{"compound": "In2NpCl4F2", "space_group": "C2/m", "method": "r2SCAN+rVV10", "site-projected magnetic moment of Np [μB]": 2.54}
{"compound": "C2H6KN4O4P", "space_group": "Fdd2", "method": "r2SCAN+rVV10", "B/G ratio": 2.20, "longitudinal sound velocity [km s⁻¹]": 5.00, "transverse speed of sound [km s⁻¹]": 2.66, "average sound speed v_avg [km s⁻¹]": 2.97, "characteristic Debye temperature Θ [K]": 414, "minimum phonon thermal conductivity [W/m-K]": 1.3}
{"compound": "Cu3Ag2Zn4", "space_group": "C2/m", "method": "DFT-r2SCAN", "stiffness matrix element C11 [GPa]": 171, "stiffness matrix element C12 [GPa]": 117, "stiffness matrix element C13 [GPa]": 82.1, "stiffness matrix element C22 [GPa]": 134, "stiffness matrix element C23 [GPa]": 117, "stiffness matrix element C33 [GPa]": 160}
{"compound": "monoclinic silicon pyrophosphate", "system": "evaluated at temperature T = 300 K", "method": "DFT-r2SCAN", "lattice thermal conductivity along the a axis [W/m-K]": 9.3, "κph ∥ b [W/m-K]": 5.5, "κ_lat (c axis) [W/m-K]": 8.0}
{"compound": "Sr2MnGe2O7", "space_group": "P-421m", "system": "(110) surface, terminated by Sr over 2 O, from the bulk band edges", "method": "r2SCAN+U", "surface ionisation energy [eV]": 4.51}
{"compound": "La4BiSb2", "space_group": "I-42d", "method": "r2SCAN+rVV10", "enthalpy of formation [eV/atom]": -1.27}
{"compound": "bcc bismuth", "system": "(100) surface, terminated by Bi over Bi", "method": "r2SCAN+rVV10", "E_surf [J/m²]": 0.46, "lab value": "Bi (phase not stated): mean surface energy 0.55 J/m² (523 K)"}
{"compound": "C2H3CuN4S", "space_group": "P21/c", "method": "r2SCAN+rVV10 shifted to the HSE06 gap", "direct optical absorption onset E_onset at 1 μm⁻¹ [eV]": 3.56, "theoretical excess of the optical onset over the energy gap [eV]": 0.04, "direct optical absorption onset E_onset at 10 μm⁻¹ [eV]": 3.71, "direct-transition absorption coefficient α(589 nm) [per μm]": 0.00, "photovoltaic efficiency limit of a 0.5 μm film from direct optical transitions [%]": 1.0}